Computed values

[G₀W₀@r²SCAN] 4H-AlN in P63mc: computed Eg^dir (G0W0+SOC) = 6.32 eV, computed offset of the smallest direct gap above the band gap in G0W0 with SOC = 0.21 eV
[G₀W₀@r²SCAN (with r²SCAN's spin-orbit coupling added)] AgSc5S8 in No. 12: computed Eg^dir (G0W0+SOC) = 2.17 eV, computed offset of the smallest direct gap above the band gap in G0W0 with SOC = 0.53 eV
[G₀W₀@r²SCAN (with r²SCAN's spin-orbit coupling added)] hexagonal BTO: computed Eg^dir (G0W0+SOC) = 3.54 eV, computed offset of the smallest direct gap above the band gap in G0W0 with SOC = 0.00 eV
[G₀W₀@r²SCAN (with r²SCAN's spin-orbit coupling added)] BAsO3 in P213: computed Eg^dir (G0W0+SOC) = 8.51 eV, computed offset of the smallest direct gap above the band gap in G0W0 with SOC = 0.00 eV
[G₀W₀@r²SCAN (with r²SCAN's spin-orbit coupling added)] HfSiO4 in I41/amd: computed Eg^dir (G0W0+SOC) = 8.64 eV, computed offset of the smallest direct gap above the band gap in G0W0 with SOC = 0.39 eV
[G₀W₀@r²SCAN (with r²SCAN's spin-orbit coupling added)] Tl2BaSnTe4 in No. 114: computed Eg^dir (G0W0+SOC) = 1.29 eV, computed offset of the smallest direct gap above the band gap in G0W0 with SOC = 0.36 eV
[G₀W₀@r²SCAN (with r²SCAN's spin-orbit coupling added)] orthorhombic epsilon-gallium(III) oxide: computed Eg^dir (G0W0+SOC) = 4.96 eV, computed offset of the smallest direct gap above the band gap in G0W0 with SOC = 0.00 eV
[G₀W₀@r²SCAN (with r²SCAN's spin-orbit coupling added)] HfTi2O6 in No. 136: computed Eg^dir (G0W0+SOC) = 3.94 eV, computed offset of the smallest direct gap above the band gap in G0W0 with SOC = 0.09 eV
[G₀W₀@r²SCAN (with r²SCAN's spin-orbit coupling added)] Zn2InGaAs2Te2 in No. 6: computed Eg^dir (G0W0+SOC) = 1.24 eV, computed offset of the smallest direct gap above the band gap in G0W0 with SOC = 0.00 eV
[G₀W₀@r²SCAN (with r²SCAN's spin-orbit coupling added)] K4UO2(PO4)2 in No. 137: computed Eg^dir (G0W0+SOC) = 6.25 eV, computed offset of the smallest direct gap above the band gap in G0W0 with SOC = 0.00 eV